First-principles data

Ti2SnC MAX phase by PBEsol+SOC -> resistivity rise at 300 K 0.42 % per K, resistivity at 77 K 1.3 μΩ cm, resistivity of 8nm wire along best of three axes at 300 K 21 μΩ cm, current weighted mean free path at 300 K 11 nm, Drude lifetime at 300 K 18 fs, electronic thermal conductivity by Wiedemann Franz at 300 K 54 W/(m K)
MgRhF5 (magnesium rhodium fluoride) (space group #15) by r²SCAN -> strongest infrared line 546 cm-1, strongest infrared line's intensity 541 km/mol, total infrared intensity 1751 km/mol, highest polar longitudinal frequency 660 cm-1